At the HSE06 level, Cd₂ZnS₃ (Cmc2₁, orthorhombic) shows a volume of the unit cell (24 atoms) of 563.5 Å³ and a volume per atom of 23.48 Å³.
At the r2SCAN level, ScNbO₂ (P2₁/m, monoclinic) shows a volume of the unit cell of 109.4 Å³ and a number of formula units Z of 2.
According to PBEsol, SrZn₂Ge₂ (I4/mmm, tetragonal) has a volume of the unit cell of 196.9 Å³, a number of atoms in the cell of 10 and a volume per atom of 19.69 Å³.
According to r2SCAN, CsRb2At3 (P-3m1) has a volume of the unit cell (6 atoms) of 342.9 Å³.
According to r2SCAN+rVV10, C8H7O9Tb (P-1) has a volume of the unit cell (50 atoms) of 459.5 Å³.
According to r2SCAN+U, TiSbO2 (Cmc21) has a volume of the unit cell of 2448 Å³ and a number of atoms in the cell of 160.
At the PET-OMat-S (machine-learned potential) level, C15 ScAl₂ shows a volume of the unit cell of 436.9 Å³, a number of formula units Z of 8 and a volume per atom of 18.20 Å³.
According to PBEsol, InGaN₂ (Cm, monoclinic) has a volume of the unit cell of 320.0 Å³ and a number of formula units Z of 6.